Calculated properties

Formula & Symmetry & Functional & Result \\
\hline
tetragonal Ti$_{2}$RhAl & I4/mmm & r2SCAN & Rh–Al nearest-neighbor distance 2.59 Å; Ti–Rh nearest-neighbor distance 2.66 Å; distance between nearest titanium atoms 2.78 Å \\
orthorhombic ScGaGe & Cmmm & r2SCAN & distance between nearest gallium atoms 2.81 Å; distance between nearest germanium atoms 2.81 Å; Sc–Ge nearest-neighbor distance 2.83 Å \\